DFT results

GGA-PBEsol run on LiAu (lithium auride) (P4/nmm, tetragonal), 4/4 SL finished: density of states within about 0.4 eV of the Fermi level = 0.328 states/eV per atom